Formula & Symmetry & Theory & Result \\
\hline
BiGaIr2S6 & P21/m & r2SCAN & bulk over shear modulus 1.78; longitudinal sound speed 3.94 km/s; transverse sound speed 2.23 km/s; mean sound speed 2.48 km/s; Debye temperature 272 K; minimum lattice thermal conductivity 0.63 W/(m K) \\
orthorhombic NbWSi & Pnma & rVV10 & density of states within about 0.4 eV of the Fermi level 0.617 states/eV per atom \\